DFT results

Crystal & Space group & System & Method & Remark & Result \\
\hline
CdHgSSe & #156 & - & LDA & - & frequency of the lowest Γ-point optical mode (negative values denote imaginary frequencies) 18.15 cm⁻¹ \\
Ge2Si3 & Cm & - & vdW-DF-cx & - & computed min. direct gap 0.864 eV \\
Pb$_{3}$MgCl$_{8}$ & #166 & - & r2SCAN+rVV10 & - & V$_{zz}$(Pb) 13.9 ×10²¹ V/m²; (V$_{xx}$ − V$_{yy}$)/V$_{zz}$ at the Pb site 0.15; V$_{zz}$(Mg) 0.34 ×10²¹ V/m²; (V$_{xx}$ − V$_{yy}$)/V$_{zz}$ at the Mg site 0.00; absolute value of eQV_zz/h at the magnesium nucleus 1.65 MHz; highest Mg NQR frequency 0.494 MHz \\
C$_{6}$H$_{5}$Ag$_{2}$ClO$_{5}$S & #14 & - & r2SCAN+rVV10 & - & V$_{zz}$(S) 1.42 ×10²¹ V/m²; (V$_{xx}$ − V$_{yy}$)/V$_{zz}$ at the S site 0.95; absolute value of eQV_zz/h at the sulfur nucleus 2.39 MHz; highest S NQR frequency 1.36 MHz; V$_{zz}$(Cl) 33.8 ×10²¹ V/m²; (V$_{xx}$ − V$_{yy}$)/V$_{zz}$ at the Cl site 0.11 \\
P63/mmc ZrNi3(10-10) on P3121 Se(10-10) & - & - & r2SCAN+rVV10 & this method failed a lab check: work of separation & work of separation 2.95 J/m² \\
TaNb$_{3}$Ru$_{2}$ & #65 & - & r2SCAN & - & E$_{form}$ -0.25 eV/atom \\
Ni$_{9}$Zn$_{2}$Ge & #123 & - & r2SCAN & - & absolute value of eQV_zz/h at the germanium nucleus 0.930 MHz; highest Ge NQR frequency 0.155 MHz \\
Zr5Si2Sb2 & Cmce & - & r2SCAN & - & ε$_{2}$ at 3 eV excluding the intraband (Drude) term 13; ε$_{2}$ at 5 eV excluding the intraband (Drude) term 11 \\
TiSi$_{2}$O$_{6}$ & #5 & - & LDA & - & hole conductivity effective mass (directional harmonic mean) 2.775 m0 \\
Y$_{2}$FeRuO$_{7}$ & #74 & - & r2SCAN+U & - & mean Y on-site force constant 190 N/m; mean Fe on-site force constant 219 N/m; mean Ru on-site force constant 519 N/m; mean O on-site force constant 196 N/m \\
TiPtAl(0001) surface & #194 & PtAl-terminated, with Ti beneath and, on the other side, Ti-terminated, with PtAl beneath & r2SCAN & - & average surface energy 1.58 J/m²; mean direction-averaged surface stress (tensile positive) 2.0 N/m \\
ErNiAl$_{4}$ & #63 & - & r2SCAN & - & λ$_{e}$-ph 0.34; relative contribution of the three lowest phonon branches to λ 19 %; superconducting transition temperature neglecting 4f magnetic moments 0.00 K; SC transition temperature including gap anisotropy in the absence of 4f moments 0.12 K; Sommerfeld constant γ including the electron-phonon factor (1 + λ) 6.8 mJ/(K² mol of formula units); density of states at the Fermi level for both spins 0.36 per eV per atom \\
NbIrS4 & Pmn21 & (013) surface, ending in S over S, NbS (out of Nb2S), half a plane of S, S, IrS (out of IrS2), Nb, S and Ir2S2, from the bulk band edges & r2SCAN+rVV10 & - & surface electron affinity (EA) 5.51 eV \\
Eu$_{3}$Y(PO$_{4}$)$_{4}$ & #8 & - & r2SCAN & - & modulus of rigidity 48.1 GPa; modulus of elasticity 129 GPa; Poisson coefficient 0.34; crystallographic density D$_{x}$ 5.12 g/cm^3; inverse volume compressibility 128 GPa; A^U 8.3 \\
MgTi$_{2}$C & #160 & - & PBEsol & without LO-TO splitting & ω$_{max}$(Γ) 655 cm⁻¹ \\
Tl3Th2PuTe6 & C2/m & - & r2SCAN+rVV10 & - & V$_{zz}$(Th) -2.85 ×10²¹ V/m²; (V$_{xx}$ − V$_{yy}$)/V$_{zz}$ at the Th site 0.14; absolute value of eQV_zz/h at the thorium nucleus 214 MHz; highest Th NQR frequency 64.1 MHz \\